DFT results

orthorhombic elemental iodine
functional: PBE
remark: it relaxed far from the starting structure
volume of the unit cell: 414.2 Å³
number of atoms in the cell: 8

Pt5Ga [C2/m]
functional: HSE06
volume of the unit cell (12 atoms): 179.9 Å³

hexagonal lanthanum oxysulphide
functional: PBEsol
volume of the unit cell: 95.96 Å³
number of formula units Z: 1
volume per atom: 19.19 Å³

YSc₃Al₄Ge₄ [Cm]
functional: PBEsol
volume of the unit cell: 436.0 Å³
number of atoms in the cell: 24
volume per atom: 18.17 Å³

LaTiN₂ [P4/nmm]
functional: r2SCAN
volume of the unit cell: 115.0 Å³
number of atoms in the cell: 8
volume per atom: 14.37 Å³

Ag₃NO₃Se [R3c]
functional: PET-MAD-S 1.6 (machine-learned potential)
volume of the unit cell (hexagonal axes): 713.0 Å³
number of formula units Z: 6
volume per atom: 14.85 Å³

hexagonal close-packed elemental sodium
functional: r2SCAN
volume of the unit cell: 75.26 Å³
number of atoms in the cell: 2

Hf₂Ti₄PdSb [Pm]
functional: PET-OMat-S (machine-learned potential)
volume of the unit cell: 146.7 Å³
number of formula units Z: 1

MgZn₄S₃Te₂ [R3m]
functional: PBEsol
volume of the unit cell (hexagonal axes, 30 atoms): 698.5 Å³

BaFe₄O₇ [P6₃/m]
functional: PBEsol
remark: not the ground state; doubtful
volume of the unit cell: 291.6 Å³
number of formula units Z: 2

stannite copper cadmium tin selenide
functional: PET-MAD-S 1.6+D3(BJ) (machine-learned potential)
volume of the unit cell: 386.3 Å³
number of atoms in the cell: 16
volume per atom: 24.14 Å³

Sc2GaTiO6 [R3]
functional: r2SCAN+U
volume of the unit cell (hexagonal axes, 30 atoms): 328.2 Å³
volume per atom: 10.94 Å³

WMoSTe3 [P3m1]
functional: r2SCAN+rVV10
volume of the unit cell: 284.4 Å³
number of formula units Z: 2

dipalladium silicide [P6̄2m]
functional: r2SCAN
volume of the unit cell (Z = 3): 127.0 Å³

YAu₂ [I4/mmm]
functional: LAK
volume of the unit cell (6 atoms): 134.1 Å³
volume per atom: 22.35 Å³

ZrNb2ReS8 [P3m1]
functional: HSE06+D3(BJ)
volume of the unit cell: 222.8 Å³
number of atoms in the cell: 12

Y₅Ti₃Sb₈ [R3̄m]
functional: MACE-MPA-0 (machine-learned potential)
volume of the unit cell (hexagonal axes): 1281 Å³
number of atoms in the cell: 48

YCo4Ni8 [I4/mmm]
functional: r2SCAN
volume of the unit cell: 309.7 Å³
number of formula units Z: 2

PbSrHf2O6 [P-6m2]
functional: PBEsol
volume of the unit cell (Z = 1): 150.9 Å³
volume per atom: 15.09 Å³

Ti₂W [C2/m]
functional: EAM (force field)
volume of the unit cell (Z = 4): 204.3 Å³

Sc₄CoAg₂Ga [R3̄m]
functional: PET-OMat-S (machine-learned potential)
volume of the unit cell (hexagonal axes, Z = 3): 449.1 Å³
volume per atom: 18.71 Å³

dysprosium(III) tungstate [C2/c]
functional: r2SCAN
volume of the unit cell (Z = 4): 911.9 Å³

PrRu₂Ge₂ [I4/mmm]
functional: r2SCAN+rVV10
volume of the unit cell: 182.8 Å³
number of formula units Z: 2

monoclinic barium bismuth oxide [C2/m]
functional: r2SCAN
volume of the unit cell (20 atoms): 332.3 Å³